DFT results

compound, symmetry, method, permittivity at 633 nm (ε1), permittivity at 633 nm (ε2)
C₄OSc₈, "R3̄m, no. 166", DFT-r2SCAN, 2.6, 13
Au₆Ti₂Zn, "C2/m, no. 12", DFT-r2SCAN, 3.5, 22
aluminium, "Fm3̄m, no. 225", DFT-r2SCAN, -61, 49
Ag₄Sb₄Sr₃, "Immm, no. 71", r2SCAN+rVV10, 16, 9.8
BNb₂P, "P6₃/mmc, no. 194", DFT-r2SCAN, 2.9, 16
Ti2NiB2, Cmmm, DFT-r2SCAN, 8.1, 19
AsLa₂P₃Pd₄, "P4̄m2, no. 115", DFT-r2SCAN, 2.5, 11
Eu₃HgO, "Pm3̄m, no. 221", r2SCAN+rVV10, 1.1, 10
Sc2MgZn16, R3m, DFT-r2SCAN, 2.5, 28
CaMg₉Zn₂, "I4₁/amd, no. 141", DFT-r2SCAN, -26, 19
Co₆Ge₆U, "P6/mmm, no. 191", DFT-r2SCAN, 5.4, 17
CaLaPd₅Sn₂, "P4/mmm, no. 123", DFT-r2SCAN, 3.0, 19
Nb₄Re, "R3̄m, no. 166", DFT-r2SCAN, -4.0, 25
SrAg3In2, P63/mmc, DFT-r2SCAN, -8.2, 18
AsS₃Ta₃, "P6₃/m, no. 176", DFT-r2SCAN, 8.3, 11
Sc6Rh5Au, Cmmm, DFT-r2SCAN, -5.0, 9.3